First-principles data

Calculations on C30H24CoN4O8 (space group P-1, #2) with r²SCAN+rVV10 yield a site moments (Co) of 2.60 μB.

With HSE06+SOC, we obtain for hole transport in BOYS (Sr3Y(BO3)3) (space group R-3, #148) (remark: The holes are so heavy that they may hop rather than move in bands, which the calculation assumes) a Seebeck coefficient at 900 K (doping 1e+18 per cm³) of 842 μV/K, a Seebeck coefficient at 900 K (doping 1e+19 per cm³) of 644 μV/K, a Seebeck coefficient at 900 K (doping 1e+20 per cm³) of 445 μV/K and a Seebeck coefficient at 900 K (doping 1e+21 per cm³) of 245 μV/K.

With GFN1-xTB (tight binding), we obtain for ε-dititanium nitride (space group P42/mnm, #136) (under biaxial strain of -3% in the (110) plane) an energy relative to the unstrained cell of 13.61 meV/atom and a mean in-plane stress, positive in tension of -5.787 GPa.

With DFT-r2SCAN, we obtain for Hf4C3S (space group R-3m, #166) an interband ε2 (3 eV) of 7.0 and an interband ε2 (5 eV) of 9.4.

Calculations on a GaTa electrode on a-HfO2 with DFT-r2SCAN (remark: a learned potential made the glass) yield a work function of the parted electrode of 4.371 eV and a unrelaxed work of separation of 1.285 J/m².

Calculations on Gd incorporated on the La sublattice in La2AuIn8 intermetallic (space group P4/mmm, #123) (1 out of 8) with MACE-MPA-0 (machine-learned potential) yield a substitution energy of 0.37 eV.

Calculations on Co2NiGa8 intermetallic (space group Cmmm, #65) with DFT-r2SCAN yield a permittivity at 633 nm (ε1) of 0.65 and a permittivity at 633 nm (ε2) of 15.

Calculations on ordered NaIn0.5Ga1.5I3 (space group C2/m, #12) with r²SCAN+rVV10 yield an energy above hull of 95 meV/atom, a cohesive energy of 2.58 eV/atom, a density of 4.44 g/cm³ and a formation energy with spin-orbit coupling of -0.676 eV/atom.